First-principles data

| crystal | symmetry | system | theory | result |
|---|---|---|---|---|
| (100) Mg4MnSTe4 surface | I-4 | 9.8 Å slab | DFT (PBEsol) | E_surf 0.6 J/m² |
| ScTiNi4Ga2 | P-6m2 | - | r2SCAN meta-GGA | Bader partial charge averaged over Sc sites 1.60 e; Bader partial charge averaged over Ti sites 1.47 e; Bader partial charge averaged over Ni sites -0.78 e; Bader partial charge averaged over Ga sites 0.03 e |
| HfZrNi2Pd2In2 | P-4m2 | - | r2SCAN meta-GGA | electronic density of states N(E_F) with SO coupling 0.67 per eV per atom |
| SrMg2P2 | P-3m1 | - | r2SCAN meta-GGA | bulk/shear modulus ratio 1.30; speed of sound (longitudinal) 6.45 km s⁻¹; transverse elastic wave velocity v_t 3.97 km s⁻¹; mean sound speed 4.38 km s⁻¹; characteristic Debye temperature Θ 458 K; minimum phonon thermal conductivity 0.98 W m⁻¹ K⁻¹ |
| (10-11) YbNi3 surface | R-3m | terminated by a half layer of Yb, with Ni beneath | r2SCAN meta-GGA | mean of the two principal surface stresses (tension positive) 2.2 N/m |
| orthorhombic Ba5Sb4(100)/hexagonal BN(0001) heterojunction | - | - | r2SCAN+rVV10 with HSE06 band edges | ΔE_v (Ba5Sb4 relative to BN) 2.66 eV; ΔE_c (Ba5Sb4 relative to BN) -2.15 eV |
| LaCo2Al9 | I4_1/amd | - | r2SCAN meta-GGA | abs(C_Q) for Co 19.7 MHz; highest Co NQR frequency 4.21 MHz |
| Ta4NbSe10 | R3m | - | r2SCAN+rVV10 | nearest-neighbour bond length d(Nb–Se) 2.60 angstrom; nearest-neighbour bond length d(Ta–Se) 2.60 angstrom |
| greenockite (cadmium(II) sulfide) | - | (10-10) surface, CdS-terminated, with CdS beneath | r2SCAN+rVV10 | calculated surface band gap 1.46 eV |
| LiPtCrO4 | P4_122 | - | r2SCAN+U | average volume per atom 11 Å3/atom |
| ThRhGa | P-62m | - | r2SCAN meta-GGA | λ_ep 0.46; relative contribution of the three lowest phonon branches to λ 19 %; critical temperature for superconductivity 0.55 K; anisotropic superconducting transition temperature 0.56 K; McMillan superconducting critical temperature 0.63 K; Tc (Allen-Dynes) 0.64 K |
| CaCu2F9 | P321 | - | r2SCAN meta-GGA | rate of change of the band gap with pressure -25.6 meV/GPa; calculated bandgap volume deformation potential α_V 0.72 eV; calculated volume deformation potential of the minimum direct band gap 0.79 eV; d ln M/d ln V -0.08; K 28.0 GPa |
| Hf2(CN2)N2 | P-3m1 | - | r2SCAN meta-GGA | thermal pressure slope ∂P_th/∂T along a at 300 K 3.6 MPa/K; thermal pressure slope ∂P_th/∂T along b at 300 K 3.6 MPa/K; compressive thermal stress along c per unit temperature rise in a fixed cell at 300 K 4.3 MPa/K |
| HoMgSn | I4/mmm | - | r2SCAN meta-GGA | crystal density 6.79 g cm⁻³; energy above the convex hull of competing phases -69 meV/atom; electronic DOS g(E_F) 0.32 per eV per atom |
| SnZn2SeS2 | C2/m | - | r2SCAN+rVV10 | enthalpy of formation -0.5 eV atom⁻¹ |
| MoSeS3Cl | P-1 | - | HSE06 hybrid DFT | calculated smallest direct gap 2.48 eV; calculated band gap with SOC 2.18 eV |
| MgBe2S3 | Cc | F_S, 4a site at x = 0.35, y = 0.4, z = 0.09, growth conditions giving the lowest defect formation energy | r2SCAN with HSE06 band edges | formation energy ΔE_f with the Fermi level at the center of the bandgap 0.82 eV |
| interface between Ni(111) and olivine-type BeAl2O4(101) | - | - | r2SCAN+rVV10 with HSE06 band edges | electron Schottky barrier 4.73 eV |
| In3Al2P2Sb3 | R3m | - | DFT (PBEsol) | average volume per atom 28 Å3/atom |
| Chevrel-phase BaMo6S8 | - | - | r2SCAN meta-GGA | ε_1 at 633 nm 17; ε_2 at 633 nm 4.7 |
| LaSc2N3 | P-3 | - | r2SCAN meta-GGA | enthalpy of formation -1.9 eV atom⁻¹ |
| LiInSi2N4 | I-4 | - | r2SCAN meta-GGA | calculated E_gap 3.3 eV |
| AgNiF3 | Pnma | - | HSE06 hybrid DFT | maximum magnitude of the atomic-sphere moment μ(Ni) 1.75 μ_B |
| Ti4AlGe6Si | I-4m2 | - | r2SCAN meta-GGA | reflectivity (450 nm) 53 %; reflectivity (550 nm) 53 %; reflectivity (633 nm) 53 %; reflectivity (650 nm) 53 % |